Computed values

DyGeSn (Cmcm) | DFT-r2SCAN | field gradient Vzz (Sn) -17.7 ×10²¹ V/m² | field gradient's asymmetry (Sn) 0.14 | field gradient Vzz (Ge) -10.9 ×10²¹ V/m² | field gradient's asymmetry (Ge) 0.63 | quadrupole coupling size (Ge) 51.8 MHz | highest NQR line (Ge) 8.34 MHz
CaCu2Ga (P63/mmc) | DFT-r2SCAN | field gradient Vzz (Ca) -2.82 ×10²¹ V/m² | field gradient's asymmetry (Ca) 0.00 | quadrupole coupling size (Ca) 2.78 MHz | highest NQR line (Ca) 0.596 MHz | field gradient Vzz (Cu) 5.73 ×10²¹ V/m² | field gradient's asymmetry (Cu) 0.00
Au4PdSn (C2/m) | DFT-r2SCAN | field gradient Vzz (Pd) 5.70 ×10²¹ V/m² | field gradient's asymmetry (Pd) 0.24 | quadrupole coupling size (Pd) 91.0 MHz | highest NQR line (Pd) 27.0 MHz | field gradient Vzz (Sn) -11.7 ×10²¹ V/m² | field gradient's asymmetry (Sn) 0.41
CoMgSc4 (F-43m) | DFT-r2SCAN | field gradient Vzz (Mg) -0.53 ×10²¹ V/m² | field gradient's asymmetry (Mg) 0.00 | quadrupole coupling size (Mg) 2.56 MHz | highest NQR line (Mg) 0.767 MHz | field gradient Vzz (Co) 7.05 ×10²¹ V/m² | field gradient's asymmetry (Co) 0.00
MgRhV (P4/nmm) | DFT-r2SCAN | field gradient Vzz (Mg) 0.37 ×10²¹ V/m² | field gradient's asymmetry (Mg) 0.00 | quadrupole coupling size (Mg) 1.78 MHz | highest NQR line (Mg) 0.535 MHz | field gradient Vzz (V) 0.11 ×10²¹ V/m² | field gradient's asymmetry (V) 0.00
GaInTe3 (Cc) | r2SCAN+rVV10 | field gradient Vzz (In) -7.51 ×10²¹ V/m² | field gradient's asymmetry (In) 0.32 | quadrupole coupling size (In) 140 MHz | highest NQR line (In) 23.2 MHz | field gradient Vzz (Ga) -3.98 ×10²¹ V/m² | field gradient's asymmetry (Ga) 0.34
AuNaSnTe2 (P2/c) | r2SCAN+rVV10 | field gradient Vzz (Na) 0.18 ×10²¹ V/m² | field gradient's asymmetry (Na) 0.89 | quadrupole coupling size (Na) 0.458 MHz | highest NQR line (Na) 0.257 MHz | field gradient Vzz (Sn) 14.2 ×10²¹ V/m² | field gradient's asymmetry (Sn) 0.28
HfRb2Te6U2 (C2/m) | r2SCAN+rVV10 | field gradient Vzz (Rb) -3.12 ×10²¹ V/m² | field gradient's asymmetry (Rb) 0.29 | quadrupole coupling size (Rb) 10.1 MHz | highest NQR line (Rb) 5.10 MHz | field gradient Vzz (Hf) -4.90 ×10²¹ V/m² | field gradient's asymmetry (Hf) 0.32
O12Rb4SnU3 (Im-3m) | DFT-r2SCAN | field gradient Vzz (Rb) 1.78 ×10²¹ V/m² | field gradient's asymmetry (Rb) 0.00 | quadrupole coupling size (Rb) 5.73 MHz | highest NQR line (Rb) 2.87 MHz | field gradient Vzz (U) 29.4 ×10²¹ V/m² | field gradient's asymmetry (U) 0.00
GeNd4O8 (Pnma) | DFT-r2SCAN | field gradient Vzz (Ge) 2.54 ×10²¹ V/m² | field gradient's asymmetry (Ge) 0.32 | quadrupole coupling size (Ge) 12.0 MHz | highest NQR line (Ge) 1.99 MHz
As4Na2SnZn3 (Cm) | DFT-r2SCAN | field gradient Vzz (Sn) -4.20 ×10²¹ V/m² | field gradient's asymmetry (Sn) 0.04
C10H12IN3O6S (P21/m) | r2SCAN+rVV10 | field gradient Vzz (S) -1.06 ×10²¹ V/m² | field gradient's asymmetry (S) 0.54 | quadrupole coupling size (S) 1.79 MHz | highest NQR line (S) 0.936 MHz | field gradient Vzz (I) 113 ×10²¹ V/m² | field gradient's asymmetry (I) 0.15
CoRhSn4 (C2/c) | DFT-r2SCAN | field gradient Vzz (Co) 6.01 ×10²¹ V/m² | field gradient's asymmetry (Co) 0.02 | quadrupole coupling size (Co) 61.0 MHz | highest NQR line (Co) 13.1 MHz | field gradient Vzz (Rh) 1.67 ×10²¹ V/m² | field gradient's asymmetry (Rh) 0.81
Cu4Si2Zr3 (P-62m) | DFT-r2SCAN | field gradient Vzz (Zr) -3.71 ×10²¹ V/m² | field gradient's asymmetry (Zr) 0.12 | quadrupole coupling size (Zr) 15.8 MHz | highest NQR line (Zr) 4.72 MHz | field gradient Vzz (Si) -1.89 ×10²¹ V/m² | field gradient's asymmetry (Si) 0.00
BaAgSi (Immm) | DFT-r2SCAN | field gradient Vzz (Ba) 5.12 ×10²¹ V/m² | field gradient's asymmetry (Ba) 0.67 | quadrupole coupling size (Ba) 29.2 MHz | highest NQR line (Ba) 15.7 MHz | field gradient Vzz (Ag) 11.1 ×10²¹ V/m² | field gradient's asymmetry (Ag) 0.99
O5Y2Zr (Pnma) | DFT-r2SCAN | field gradient Vzz (Y) 6.20 ×10²¹ V/m² | field gradient's asymmetry (Y) 0.68 | field gradient Vzz (Zr) -6.98 ×10²¹ V/m² | field gradient's asymmetry (Zr) 0.20 | quadrupole coupling size (Zr) 29.7 MHz | highest NQR line (Zr) 8.84 MHz
GaPdSrZn (R3m) | DFT-r2SCAN | field gradient Vzz (Sr) -7.38 ×10²¹ V/m² | field gradient's asymmetry (Sr) 0.00 | quadrupole coupling size (Sr) 54.4 MHz | highest NQR line (Sr) 9.07 MHz | field gradient Vzz (Pd) 11.9 ×10²¹ V/m² | field gradient's asymmetry (Pd) 0.00
CrUOSe2 (C2/m) | DFT-r2SCAN | field gradient Vzz (O) 2.64 ×10²¹ V/m² | field gradient's asymmetry (O) 0.12 | quadrupole coupling size (O) 1.63 MHz | highest NQR line (O) 0.489 MHz
LiNa2PaS4 (P2/m) | DFT-r2SCAN | field gradient Vzz (Li) -0.026 ×10²¹ V/m² | field gradient's asymmetry (Li) 0.77 | quadrupole coupling size (Li) 0.025 MHz | highest NQR line (Li) 0.014 MHz | field gradient Vzz (Pa) 24.1 ×10²¹ V/m² | field gradient's asymmetry (Pa) 0.92
Ga2LaMg6 (P4/mmm) | DFT-r2SCAN | field gradient Vzz (La) 5.98 ×10²¹ V/m² | field gradient's asymmetry (La) 0.00 | quadrupole coupling size (La) 29.8 MHz | highest NQR line (La) 6.38 MHz | field gradient Vzz (Ga) 2.86 ×10²¹ V/m² | field gradient's asymmetry (Ga) 0.00
AuCl2IK4 (P2/m) | r2SCAN+rVV10 | field gradient Vzz (I) -3.51 ×10²¹ V/m² | field gradient's asymmetry (I) 0.95 | quadrupole coupling size (I) 58.3 MHz | highest NQR line (I) 15.5 MHz
InSe6Ta3 (P63/mcm) | r2SCAN+rVV10 | field gradient Vzz (In) -3.69 ×10²¹ V/m² | field gradient's asymmetry (In) 0.00 | quadrupole coupling size (In) 68.9 MHz | highest NQR line (In) 11.5 MHz | field gradient Vzz (Se) -3.41 ×10²¹ V/m² | field gradient's asymmetry (Se) 0.93
BaNb2O8Ti (C2/m) | DFT-r2SCAN | field gradient Vzz (Ba) -14.6 ×10²¹ V/m² | field gradient's asymmetry (Ba) 0.57 | quadrupole coupling size (Ba) 83.4 MHz | highest NQR line (Ba) 43.9 MHz | field gradient Vzz (Ti) -3.40 ×10²¹ V/m² | field gradient's asymmetry (Ti) 0.09
Cs3Sb2Br9 (P-3m1) | r2SCAN+rVV10 | field gradient Vzz (Sb) -3.97 ×10²¹ V/m² | field gradient's asymmetry (Sb) 0.00 | quadrupole coupling size (Sb) 52.1 MHz | highest NQR line (Sb) 15.6 MHz
B6Ba2FNa3O12 (P63/m) | DFT-r2SCAN | field gradient Vzz (F) 0.65 ×10²¹ V/m² | field gradient's asymmetry (F) 0.00
PtAu2Sn3 (R-3c) | DFT-r2SCAN | field gradient Vzz (Sn) -7.38 ×10²¹ V/m² | field gradient's asymmetry (Sn) 0.10
C5H9Cl5MoNO2 (P21) | r2SCAN+rVV10 | field gradient Vzz (N) 2.18 ×10²¹ V/m² | field gradient's asymmetry (N) 0.58 | quadrupole coupling size (N) 1.08 MHz | highest NQR line (N) 0.962 MHz | field gradient Vzz (Mo) 17.2 ×10²¹ V/m² | field gradient's asymmetry (Mo) 0.12
GaGeHSr (P3m1) | DFT-r2SCAN | field gradient Vzz (Sr) 3.17 ×10²¹ V/m² | field gradient's asymmetry (Sr) 0.00 | quadrupole coupling size (Sr) 23.4 MHz | highest NQR line (Sr) 3.90 MHz | field gradient Vzz (Ga) 4.67 ×10²¹ V/m² | field gradient's asymmetry (Ga) 0.00
Ag2GaMg2 (C2/m) | DFT-r2SCAN | field gradient Vzz (Ga) 6.30 ×10²¹ V/m² | field gradient's asymmetry (Ga) 0.53 | quadrupole coupling size (Ga) 26.0 MHz | highest NQR line (Ga) 13.6 MHz
BaBrCoO2 (Cmcm) | r2SCAN+U | field gradient Vzz (Br) 1.82 ×10²¹ V/m² | field gradient's asymmetry (Br) 0.12 | quadrupole coupling size (Br) 13.6 MHz | highest NQR line (Br) 6.79 MHz
Ba3S4Sr (Cmmm) | r2SCAN+rVV10 | field gradient Vzz (Sr) 0.62 ×10²¹ V/m² | field gradient's asymmetry (Sr) 0.37 | quadrupole coupling size (Sr) 4.57 MHz | highest NQR line (Sr) 0.754 MHz
Pd3AgHg2 (Cmmm) | DFT-r2SCAN | field gradient Vzz (Ag) -2.00 ×10²¹ V/m² | field gradient's asymmetry (Ag) 0.53